DFT results

At the SevenNet-l3i5 (machine-learned potential) level, CoZnOTe (space group P3m1) shows a conventional cell volume (Z = 1) of 73.06 Å³ and a volume per atom of 18.27 Å³.